First-principles data

## a-Si23Mg11.5Ti2.6O62.8
r2SCAN meta-GGA results
remark: a learned potential made the glass
calculated Eg (with band tails): 3.353 eV